- TiPtAl2 [No. 225]: r2SCAN cell volume 238.8 Å³, number of formula units Z 4
- CuScO3 [No. 62]: r2SCAN cell volume (20 atoms) 195.4 Å³
- NiRhPtAl [No. 119]: r2SCAN cell volume (8 atoms) 106.2 Å³
- FePt5P [P4/mmm]: r2SCAN cell volume (Z = 1) 104.6 Å³
- ZrSiC2 [No. 156]: PBE cell volume (Z = 2) 107.6 Å³, volume per atom 13.45 Å³
- Sr2OCl2 [No. 72]: r2SCAN+rVV10 cell volume (20 atoms) 489.0 Å³
- HfGeTe4 [No. 36]: r2SCAN cell volume (Z = 4) 744.9 Å³
- InGa2BN4 [No. 115]: GFN1-xTB (tight binding) cell volume (8 atoms) 92.43 Å³